Task: estimate the DFT-r2SCAN result for Ag<sub>2</sub>Au<sub>3</sub>Al (Cmmm, No. 65).
Answer: energy above hull (E<sub>hull</sub>) 19 meV per atom, cohesive energy 3.45 eV/atom, Fermi-level density of states 0.28 per eV per atom, bare Sommerfeld coefficient 3.96 mJ/(mol K²), ρ 13.59 g/cm^3 and ΔE<sub>f</sub> with SOC -0.184 eV/atom